{"formula": "L12 trinickel silicide", "case": "dilute B_Si", "xc": "r2SCAN", "remark": "with a chemical potential of -1.75 eV for the replaced atom", "heat of solution from its element [eV]": 0.66}
{"formula": "MnPt5Ga", "sg": "P4/mmm, No. 123", "xc": "r2SCAN", "volume [Å³ per atom]": 15.7}
{"formula": "Hg2SnSiAs4", "sg": "I-4, No. 82", "case": "at 300 kelvin", "xc": "r2SCAN+rVV10", "lattice thermal conductivity within one 100 nm grain (a) [W/(m K)]": 0.69, "lattice thermal conductivity within one 100 nm grain (b) [W/(m K)]": 0.69, "lattice thermal conductivity within one 100 nm grain (c) [W/(m K)]": 0.58}
{"formula": "V5Cr4Ir", "sg": "P4/mmm, No. 123", "xc": "r2SCAN", "permittivity at 633 nm (ε1)": 15, "permittivity at 633 nm (ε2)": 31}
{"formula": "ScWN3", "sg": "P2_1/m, No. 11", "case": "Vac_Sc, in equilibrium with the host's decomposition products", "xc": "r2SCAN with HSE06 band edges", "formation energy with Fermi level at valence band top (charge +3) [eV]": 1.01, "formation energy with Fermi level at valence band top (charge +2) [eV]": 2.29, "formation energy with Fermi level at valence band top (charge 0) [eV]": 5.78, "formation energy with Fermi level at valence band top (charge -1) [eV]": 7.12, "formation energy with Fermi level at valence band top (charge -3) [eV]": 9.29}
{"formula": "Y2FeSi2", "sg": "Immm, No. 71", "xc": "r2SCAN", "resistivity times mean free path along worst axis [×10⁻¹⁶ Ω m²]": 56.6}
{"formula": "MnRuPtGa", "sg": "R3m, No. 160", "xc": "HSE06", "remark": "doubtful: it includes the strain energy of another functional's geometry", "energy of formation [eV per atom]": -0.61}
{"formula": "Fe2RhPd", "sg": "P4/mmm, No. 123", "xc": "r2SCAN", "states at the Fermi level per eV per atom of its element (Fe 3d)": 1.05, "states at the Fermi level per eV per atom of its element (Rh 4d)": 0.30, "states at the Fermi level per eV per atom of its element (Pd 4d)": 0.25}
{"formula": "film of Pt2Si (100) on BiCuS2 (001)", "xc": "r2SCAN+rVV10", "shortest distance across [Å]": 2.44, "interface dipole [eV]": 0.18}
{"formula": "gamma-Zn3(PO4)2", "sg": "P21/c", "case": "holes", "xc": "HSE06 + SOC", "Seebeck coefficient at 600 K (doping 1e+18 per cm³) [μV/K]": 737, "Seebeck coefficient at 600 K (doping 1e+19 per cm³) [μV/K]": 539, "Seebeck coefficient at 600 K (doping 1e+20 per cm³) [μV/K]": 342, "Seebeck coefficient at 600 K (doping 1e+21 per cm³) [μV/K]": 158}
{"formula": "D019 Mn3Ge", "case": "under biaxial strain of +0.8% in the (0001) plane", "measured": "unstrained Mn3Ge (D0_22, I4/mmm): saturation moment per atom = 0.23 μB (298 K, composition Mn3.4Ge)", "xc": "PBEsol", "net moment [μB per atom]": 1.11}
{"formula": "YbPt(CO3)2", "sg": "P-1, No. 2", "xc": "r2SCAN", "states at the Fermi level [per eV per atom]": 0.48}
{"formula": "Pd2Ni", "sg": "Immm, No. 71", "case": "(001) surface, film thickness 12.2 Å", "xc": "PBEsol+DMFT", "largest lasting moment of a d shell in the paramagnet [μB]": 0.855, "largest instantaneous moment of a d shell [μB]": 1.056}
{"formula": "LiBaGe2", "sg": "Pnma, No. 62", "xc": "r2SCAN", "absorption of a small sphere in water (400 to 700 nm) [μm²/μm³]": 11, "absorption of a small sphere in water (700 to 1350 nm) [μm²/μm³]": 7.0}
{"formula": "amorphous copper-molybdenum (50 at.% Cu and 50 at.% Mo)", "xc": "r2SCAN", "remark": "a learned potential made the glass; the alloy has partly unmixed; some cells are partly ordered", "harmonic heat capacity (500 K) [J/(g K)]": 0.306, "harmonic heat capacity (600 K) [J/(g K)]": 0.308}
{"formula": "CuIn3", "sg": "P21/m", "case": "(010) surface, 11.8 Å film", "xc": "HSEsol", "density of states within about 0.2 eV of the Fermi level [states/eV per atom]": 0.368}
{"formula": "Si5Te6", "sg": "R-3m, No. 166", "xc": "Ziman's formula (on r2SCAN's electron-phonon coupling, with PBEsol's spin-orbit correction)", "rise of the phonon-limited resistivity with temperature at 300 K in r2SCAN, with any correction for spin-orbit coupling [% per K]": 0.356}
{"formula": "YSc2Au", "sg": "Cmcm, No. 63", "xc": "r2SCAN", "mean Bader basin volume (Y) [Å³]": 21.7, "mean Bader basin volume (Sc) [Å³]": 19.3, "mean Bader basin volume (Au) [Å³]": 38.4}
{"formula": "MgAl2SnN4", "sg": "I-42m", "xc": "r2SCAN", "shear modulus [GPa]": 93, "Young's modulus [GPa]": 235}
{"formula": "Tl2PbSnF6", "sg": "P1, No. 1", "xc": "r2SCAN", "electrons per atom (filled shells, F 2p)": 5.6, "band centre from the valence band top (filled shells, F 2p) [eV]": -3.81}
{"formula": "amorphous In65Al35 oxide", "xc": "r2SCAN", "remark": "a learned potential made the glass", "static dielectric constant": 14.246}
{"formula": "ThNiIn", "sg": "P-62m", "xc": "r2SCAN", "shear modulus [GPa]": 40.0, "Young's modulus [GPa]": 106, "Poisson ratio": 0.33, "density [g/cm³]": 10.5, "hydrostatic bulk modulus [GPa]": 101, "universal anisotropy index": 1.0}
{"formula": "YNbRh2Sb2", "sg": "Pmn2_1, No. 31", "case": "electrons", "xc": "r2SCAN + SOC", "remark": "The undoped crystal's own electrons and holes change the coefficient by 10 μV/K or more up to 10¹⁸ per cm³ at 600 K and up to 10¹⁹ at 900 K, and the second set's often at heavier doping and lower temperature too. Those values hang on the gap, and on giving electrons and holes the same relaxation time. HSE06 gives these bands a gap of 1.07 eV", "Seebeck coefficient at 300 K (doping 1e+18 per cm³) [μV/K]": -510, "Seebeck coefficient at 300 K (doping 1e+19 per cm³) [μV/K]": -318, "Seebeck coefficient at 300 K (doping 1e+20 per cm³) [μV/K]": -156, "Seebeck coefficient at 300 K (doping 1e+21 per cm³) [μV/K]": -43}
{"formula": "Ba2MoN2", "sg": "R-3, No. 148", "xc": "r2SCAN", "volume [Å³ per atom]": 30.3}
{"formula": "ordered SnTe0.5S1.5", "sg": "C2/m, No. 12", "xc": "r2SCAN+rVV10", "hole density of states mass [m_e]": 1.2, "effective density of valence states at 300 K [per cm³]": 3.3e+19, "distance to the next valence band [eV]": 0.16}
{"formula": "Sr3WN4", "sg": "Pmn2_1, No. 31", "case": "La_Sr, Wyckoff site 4b, x = 0.24, y = 0.33, z = 0.5, growth conditions minimizing the defect formation energy", "xc": "r2SCAN with HSE06 band edges", "formation energy with Fermi level in mid gap [eV]": -0.19}
{"formula": "half-Heusler FeZrTe", "xc": "r2SCAN", "highest phonon frequency [cm-1]": 318, "highest longitudinal phonon frequency at gamma [cm-1]": 318, "mean phonon frequency [cm-1]": 188, "Debye temperature of the mean phonon frequency [K]": 361, "widest phonon gap [cm-1]": 12, "zero point energy [meV/atom]": 35.0}
{"formula": "WMnAl2", "sg": "P4mm, No. 99", "xc": "r2SCAN", "states at the Fermi level [per eV per atom]": 0.25}
{"formula": "NaH6PO6", "sg": "P2_12_12_1, No. 19", "case": "at a pressure of 2.5 GPa", "xc": "HSE06", "computed band gap [eV]": 7.58}
{"formula": "C26H30N8NiS4", "sg": "P-1", "xc": "r2SCAN+rVV10", "mean Bader basin volume (Ni) [Å³]": 14.1, "mean Bader basin volume (C) [Å³]": 9.8, "mean Bader basin volume (N) [Å³]": 16.4, "mean Bader basin volume (H) [Å³]": 6.2, "mean Bader basin volume (S) [Å³]": 26.2}
{"formula": "Ge2H4O2SSe", "sg": "Pc, No. 7", "case": "at a pressure of 4 GPa", "xc": "GAM", "hole mass (harmonic mean over directions) [m_e]": 1.081}
{"formula": "Fe3Co3Si2", "sg": "R3m, No. 160", "xc": "PBEsol+DMFT at 600 K with a fixed double counting", "magnetic ions' share of the states at the poorer edge of the gap by DMFT, taken as 0 if there is no gap or a wide band sets it [%]": 0.00, "mean lasting moment of the Fe atoms by DMFT [μB]": 1.93}